Q: What does PET-OMat-S (machine-learned potential) give for Ta2B (I4/mcm)?
A: The volume of the conventional unit cell is 165.5 Å³, the number of atoms in the cell is 12 and the volume per atom is 13.79 Å³.

Q: What does EAM (force field) give for PdMg₃ (#221)?
A: The volume of the conventional unit cell is 81.06 Å³ and the number of formula units Z is 1.

Q: What does PBE give for CsCoSn₄ (#140)?
A: The volume of the conventional unit cell is 759.4 Å³ and the number of atoms in the cell is 24.

Task: estimate the HSE06 result for Be2AlGaSi2P6 (P1).
Answer: volume of the conventional unit cell 212.7 Å³, number of atoms in the cell 12 and volume per atom 17.73 Å³